Calculated properties

* K2Zr7Cl18 in P-1: r2SCAN+rVV10 shifted to the HSE06 gap calculated absorption onset relative to the band gap 0.03 eV, direct absorption onset at α = 10 μm⁻¹ 1.21 eV, α at 589 nm (direct transitions only) 0.00 per μm, η_max of an ideal 0.5 μm thick solar cell (direct transitions only) 26.1 %